DFT results

compound & space group & functional & result \\
\hline
ZrIr2Au & P4/mmm & PBEsol & unit cell volume (Z = 1) 63.53 Å³ \\
PdNi2In & P4/mmm & PBEsol & cell volume 54.46 Å³; number of atoms in the cell 4 \\
Y2C & P-3m1 & r2SCAN-L & volume of the conventional unit cell 69.05 Å³; number of formula units Z 1; volume per atom 23.02 Å³ \\
CaZn2Al2 & I4/mmm & r2SCAN+rVV10 & cell volume (10 atoms) 188.4 Å³ \\
rock-salt CsCl & Fm-3m & PBEsol & volume of the conventional unit cell (Z = 4) 328.5 Å³ \\
CdSn4SeTe4 & I4mm & PBEsol & unit cell volume 585.9 Å³; number of formula units Z 2 \\
ordered Sr0.5Ca0.5Ag2GeS4 & P222 & PET-OMAD-S (machine-learned potential) & volume of the conventional unit cell (16 atoms) 340.7 Å³ \\
Zr2AgC & P63/mmc & PET-OMat-S (machine-learned potential) & unit cell volume (Z = 2) 139.5 Å³ \\